First-principles data

Within PET-OMat-S (machine-learned potential), Pb3C2Ge (P3m1, trigonal) is found to have a cell volume (6 atoms) of 140.9 Å³.
V4GaC2P (P-6m2, hexagonal) was studied in optB88-vdW, where its cell volume (Z = 1) equals 92.70 Å³.
ordered MoI0.5Br0.5Cl2 (Amm2, orthorhombic) was studied in r2SCAN+U+rVV10, where its cell volume equals 461.0 Å³ and its number of atoms in the cell equals 16.
Ag was studied in r²SCAN, where its cell volume equals 69.22 Å³, its number of atoms in the cell equals 4 and its volume per atom equals 17.31 Å³.
Within r2SCAN+rVV10, TlHgCl3 (Pnma) is found to have a cell volume (20 atoms) of 536.0 Å³.
Within PBEsol, L11 PtCu (R-3m) is found to have a cell volume (hexagonal axes) of 80.81 Å³ and a number of atoms in the cell of 6.
Cd2Zn3S3Se2 (R3m) was studied in PET-OMat-S (machine-learned potential), where its cell volume (hexagonal axes) equals 716.2 Å³ and its number of formula units Z equals 3.
Within LDA, α-PbO (P4/nmm) is found to have a cell volume of 76.68 Å³, a number of atoms in the cell of 4 and a volume per atom of 19.17 Å³.
ordered Mg0.25Zn0.75O (P-43m, cubic) was studied in HSE06, where its cell volume (8 atoms) equals 95.18 Å³.
Within PET-OMat-S (machine-learned potential), In4GaSb2As3 (Cm) is found to have a cell volume of 619.1 Å³ and a number of formula units Z of 2.
Cu2CdSnTe3Se (Cm, monoclinic) was studied in HSE06, where its cell volume equals 464.3 Å³ and its number of atoms in the cell equals 16.
Within PET-MAD-S 1.6 (machine-learned potential), 6H-ZnSe is found to have a cell volume (12 atoms) of 273.0 Å³.